DFT results

ZrB12 (Fm-3m), at 600 K / r²SCAN / frequency below which heat is carried (50%): 368 cm-1 / frequency below which heat is carried (90%): 656 cm-1
Ba3AlAs3 (Cmce), at 600 K / r2SCAN+rVV10 / frequency below which heat is carried (50%): 26 cm-1 / frequency below which heat is carried (90%): 74 cm-1
CdZnGe2P4 (I-4), at 300 K / r²SCAN / frequency below which heat is carried (50%): 43 cm-1 / frequency below which heat is carried (90%): 109 cm-1
Bi2O2(SeO4) (Ccce), at 300 K / r²SCAN / frequency below which heat is carried (50%): 69 cm-1 / frequency below which heat is carried (90%): 296 cm-1
La3In2Ga3O12 (Ia-3d), at 300 K / r²SCAN / frequency below which heat is carried (50%): 44 cm-1 / frequency below which heat is carried (90%): 119 cm-1
Rb2Zn3O4 (C2/c), at 300 K / r²SCAN / frequency below which heat is carried (50%): 45 cm-1 / frequency below which heat is carried (90%): 173 cm-1
Ca2RhSbO6 (P21/c), at 300 K / r²SCAN / frequency below which heat is carried (50%): 83 cm-1 / frequency below which heat is carried (90%): 235 cm-1
BaAs2O6 (P63/mcm), at 600 K / r²SCAN / frequency below which heat is carried (50%): 90 cm-1 / frequency below which heat is carried (90%): 346 cm-1
Ba3Zn2P4 (C2/m), at 600 K / r2SCAN+rVV10 / frequency below which heat is carried (50%): 42 cm-1 / frequency below which heat is carried (90%): 99 cm-1
TiAl3-type VPd3, at 300 K / r²SCAN / frequency below which heat is carried (50%): 85 cm-1 / frequency below which heat is carried (90%): 165 cm-1
Ce3CuSiS7 (P63), at 600 K / r²SCAN / frequency below which heat is carried (50%): 37 cm-1 / frequency below which heat is carried (90%): 97 cm-1
MgZrSe3 (P21/m), at 300 K / r2SCAN+rVV10 / frequency below which heat is carried (50%): 41 cm-1 / frequency below which heat is carried (90%): 113 cm-1